Crystal, Space group, Method, Mass density [g/cm³], E_compound − E_competing phases [meV per atom], Cohesive energy of the solid [eV per atom], experimental value
LiB₃O₅, "P2₁, no. 4", r2SCAN meta-GGA, 3.04, 75, 6.33, LiB3O5 (Pna21): density = 2.47 g/cm³ (single crystal)